Simulation summary

## Ni(001)/YAlO₃(100) interface
r²SCAN+rVV10 results
remark: this method failed a lab check: a work of adhesion's change between two substrates
work of separation: 1.84 J/m²
work of adhesion (at most twice the metal's surface energy): 1.84 J/m²
contact angle: 112 degrees

## YWN2 (space group P-1), neutral N vacancy, N-rich
r2SCAN meta-GGA results
formation energy: 3.0 eV

## HgCd₃O₄ (space group Pmmm), uniaxial strain ∥ [010]: +1.5%
r2SCAN meta-GGA results
lowest optical phonon at the zone centre (negative if imaginary): 73.73 cm⁻¹

## LiAlSiO₄·H₂O (space group Pna2₁)
r2SCAN meta-GGA results
field gradient Vzz (Li): 0.038 ×10²¹ V/m²
field gradient's asymmetry (Li): 0.24
quadrupole coupling size (Li): 0.037 MHz
highest NQR line (Li): 0.019 MHz
field gradient Vzz (Al): -0.72 ×10²¹ V/m²
field gradient's asymmetry (Al): 0.38